DFT results

At the DFT-r2SCAN level, BaMg2Zn2Sn2 intermetallic [R-3m] shows an Im ε_inter at ħω = 3 eV of 18 and an Im ε_inter at ħω = 5 eV of 2.8. At the DFT-r2SCAN level, YSc3C2Se2 [P3m1] shows an Im ε_inter at ħω = 3 eV of 6.6 and an Im ε_inter at ħω = 5 eV of 9.3.